PBEsol gives TaNbCo2Si2 (space group P-4m2) a unit cell volume of 86.65 Å³ and a number of atoms in the cell of 6.

r²SCAN gives AlVO<sub>4</sub> (aluminum orthovanadate) (space group I-4, #82) a unit cell volume (12 atoms) of 244.2 Å³.

r2SCAN+rVV10 gives LiMg2AlTe4 (space group Pmn21) a unit cell volume of 506.2 Å³, a number of formula units Z of 2 and a volume per atom of 31.64 Å³.

r2SCAN+rVV10 gives NaCd<sub>2</sub>GaTe<sub>4</sub> (space group I-42m, #121) a unit cell volume (Z = 2) of 545.1 Å³ and a volume per atom of 34.07 Å³.

r²SCAN predicts that ThRhGa (space group P-62m, #189) has a unit cell volume of 183.1 Å³ and a number of formula units Z of 3.

HSE06 predicts that c-trizirconium tetranitride has a unit cell volume of 305.7 Å³, a number of formula units Z of 4 and a volume per atom of 10.92 Å³.

vdW-DF-cx predicts that Al2PAs (space group R3m) has a unit cell volume (hexagonal axes) of 530.9 Å³, a number of atoms in the cell of 24 and a volume per atom of 22.12 Å³.

r²SCAN predicts that Zr (space group Fm-3m) has a unit cell volume of 93.47 Å³ and a number of atoms in the cell of 4.

LDA gives BSb (boron antimonide) (space group Fmm2, #42) a unit cell volume of 175.6 Å³ and a number of atoms in the cell of 8.

r²SCAN predicts that ScTa<sub>2</sub>S<sub>4</sub> (space group Imm2, #44) has a unit cell volume (14 atoms) of 257.2 Å³.

MACE-MPA-0 (machine-learned potential) gives Ga<sub>5</sub>N<sub>2</sub>P<sub>3</sub> (space group Imm2, #44) a unit cell volume (Z = 2) of 336.3 Å³.

r²SCAN gives NbSe2Cl2 (space group C2/m) a unit cell volume (Z = 4) of 499.4 Å³.

PBE gives TiNbO<sub>4</sub> (space group Cmmm, #65) a unit cell volume (Z = 2) of 136.2 Å³.

r²SCAN gives CsBiO<sub>2</sub> (space group C2/c, #15) a unit cell volume (Z = 4) of 393.1 Å³ and a volume per atom of 24.57 Å³.

PBE gives ellisite (Tl<sub>3</sub>AsS<sub>3</sub>) a unit cell volume (hexagonal axes, Z = 3) of 613.1 Å³.

r²SCAN gives SnPb<sub>5</sub>S<sub>3</sub>TeSe<sub>2</sub> (space group Cm, #8) a unit cell volume (Z = 2) of 692.8 Å³ and a volume per atom of 28.87 Å³.

r2SCAN+D4 predicts that SOBr<sub>2</sub> (space group P2<sub>1</sub>/c, #14) has a unit cell volume (Z = 4) of 428.3 Å³.

LDA predicts that Ti<sub>2</sub>ZrZn (space group P4mm, #99) has a unit cell volume (4 atoms) of 66.65 Å³ and a volume per atom of 16.66 Å³.

HSE06 gives zinc-blende beryllium polonide (space group F-43m, #216) a unit cell volume (Z = 4) of 198.9 Å³ and a volume per atom of 24.87 Å³.

vdW-DF predicts that K<sub>2</sub>LiAgSe<sub>2</sub> (space group P-4m2, #115) has a unit cell volume (Z = 1) of 163.0 Å³.

MACE-MPA-0 (machine-learned potential) predicts that RuNbO4 (space group I-4m2) has a unit cell volume (Z = 2) of 150.8 Å³ and a volume per atom of 12.56 Å³.

r²SCAN predicts that OsSeS (space group Pca2<sub>1</sub>, #29) has a unit cell volume of 196.2 Å³ and a number of atoms in the cell of 12.

r²SCAN gives MgZnPI (space group Pmm2, #25) a unit cell volume of 111.6 Å³ and a number of atoms in the cell of 4.

SevenNet-l3i5 (machine-learned potential) predicts that Al2TaNbO8 (space group Immm) has a unit cell volume of 255.2 Å³, a number of formula units Z of 2 and a volume per atom of 10.63 Å³.

PBE+U predicts that Cr2MnSbO6 (space group R3) has a unit cell volume (hexagonal axes, 30 atoms) of 348.3 Å³ and a volume per atom of 11.61 Å³.

SCAN+rVV10 gives HfWPd<sub>2</sub>Si<sub>2</sub> (space group Pmn2<sub>1</sub>, #31) a unit cell volume (Z = 2) of 176.8 Å³.

PET-MAD-S 1.6 (machine-learned potential) predicts that wurtzite indium(III) antimonide (space group P6<sub>3</sub>mc, #186) has a unit cell volume of 139.9 Å³ and a number of atoms in the cell of 4.

PBEsol gives α-NiMoO4 (space group C2/m) a unit cell volume of 570.2 Å³, a number of formula units Z of 8 and a volume per atom of 11.88 Å³.

MEAM (force field) gives CoCu (space group Fd-3m, #227) a unit cell volume of 371.5 Å³ and a number of atoms in the cell of 32.

vdW-DF2 gives Pt<sub>4</sub>S<sub>3</sub>SeTe<sub>4</sub> (space group P3m1, #156) a unit cell volume of 309.5 Å³ and a number of atoms in the cell of 12.

PBEsol gives MgO (magnesia) (space group P4<sub>2</sub>/mnm, #136) a unit cell volume (8 atoms) of 101.4 Å³.

MACE-MPA-0 (machine-learned potential) predicts that KNO2 (space group Imm2) has a unit cell volume (8 atoms) of 157.1 Å³ and a volume per atom of 19.64 Å³.